compound & functional & remark & result \\
\hline
tetragonal ZnP₂ (001)/cubic ZnSe (100) & r²SCAN+rVV10 & - & ideal work of separation 0.475 J m⁻²; minimum interfacial distance 2.32 angstrom; interface dipole potential step ΔV -0.334 eV \\
Pnma TiB(001) on I-42d ZnSnSb2(100) & r²SCAN+rVV10 & this method failed a lab check: work of separation & ideal work of separation 2.36 J m⁻² \\